{"compound": "KNa2Mg2H7", "space_group": "I4/mmm", "method": "r2SCAN+rVV10", "interlayer binding energy without relaxation of the isolated layer [meV Å⁻²]": 366.6, "repeat distance per layer in the bulk [angstrom]": 9.94, "distance of closest approach between atoms of different layers [angstrom]": 2.59}